{"compound": "CsFSnTe", "space_group": "P4mm", "method": "HSE06 with spin-orbit coupling", "linear-in-k spin-splitting parameter of the conduction band edge from HSE06 [eV Å]": 0.88, "HSE06 overall share of conduction-band-edge spins along a single axis [%]": 50, "E_g^dir − E_g (HSE06+SOC) [eV]": 0.00, "overall uniaxial spin fraction at the valence band maximum in HSE06 [%]": 50, "ΔE_valley (VBM, HSE06) [meV]": 0.000, "relative weight of the Rashba component in the HSE06 conduction-band-edge spin texture [%]": 46}